Computed values

Cs6ZrTeF8 in Fm-3m; r2SCAN+rVV10; unit cell volume 1683 Å³; number of atoms in the cell 64; volume per atom 26.29 Å³
PdCuIn4 in I422; PBE; unit-cell volume 246.9 Å³; number of formula units Z 2
zinc-blende boron nitride; HSE06; unit cell volume 46.48 Å³; number of formula units Z 4
RbNd₂CuS₄ in Cmcm, no. 63; r²SCAN; unit cell volume (Z = 4) 810.6 Å³; volume per atom 25.33 Å³
Sr₂ZnAlIn₂ in P1, no. 1; r2SCAN+D3(BJ); volume of the conventional unit cell (Z = 1) 158.1 Å³
Ge₃Se₂Te in C2/c, no. 15; PBEsol; conventional cell volume 549.9 Å³; number of formula units Z 4
LuWSe₂Br₃ in P3, no. 143; r2SCAN+rVV10; cell volume (28 atoms) 771.7 Å³
Cu₂ScO₄ in C2/c, no. 15; r2SCAN+U; unit cell volume (Z = 4) 276.9 Å³; volume per atom 9.890 Å³
lithium indium telluride (LiInTe₂) in P3m1, no. 156; PET-MAD-S 1.6 (machine-learned potential); cell volume 131.4 Å³; number of atoms in the cell 4
VReFeSi in F4̄3m, no. 216; r²SCAN; unit cell volume (Z = 4) 195.4 Å³
SrPbAsI in Pmm2, no. 25; PBE+D3(BJ); cell volume 181.0 Å³; number of atoms in the cell 4
AlBN2 in R3m; PBEsol; unit cell volume (hexagonal axes) 98.36 Å³; number of atoms in the cell 12; volume per atom 8.196 Å³
C15 NbCr₂; PBEsol; volume of the conventional unit cell 324.2 Å³; number of atoms in the cell 24
MgHgTe₂ in Pmn2₁, no. 31; mBEEF; cell volume 273.7 Å³; number of formula units Z 2
NaMnIn₂Cl₅ in Cmc2₁, no. 36; r2SCAN+U+rVV10; conventional cell volume (Z = 4) 935.3 Å³; volume per atom 25.98 Å³
Nb3Co3Pt2 in Pmm2; PBEsol; volume of the conventional unit cell (8 atoms) 115.0 Å³
Tm₅Pt₄ in Pnma, no. 62; r²SCAN; conventional cell volume (36 atoms) 784.4 Å³
AlYO₃ in P3m1, no. 156; PBEsol; unit cell volume (Z = 1) 59.08 Å³; volume per atom 11.82 Å³
HfZr₃Sn₄O₁₂ in P1, no. 1; HSEsol; unit cell volume 273.6 Å³; number of formula units Z 1; volume per atom 13.68 Å³
ZrSiO4 in I41/amd; rigid-ion Morse (force field); unit cell volume 262.0 Å³; number of formula units Z 4
SnPbSi6 in R3m; LDA; unit-cell volume (hexagonal axes) 554.2 Å³; number of atoms in the cell 24
CoRuPt2Ni6Al6 in Imm2; PBEsol; cell volume V 389.3 Å³; number of atoms in the cell 32; volume per atom 12.17 Å³
CoAlO₃ in R3̄, no. 148; PET-OMAD-S (machine-learned potential); conventional cell volume (hexagonal axes) 254.5 Å³; number of atoms in the cell 30
HfZrTi₂Ge₂Si₆ in C2, no. 5; r²SCAN; unit cell volume 374.9 Å³; number of atoms in the cell 24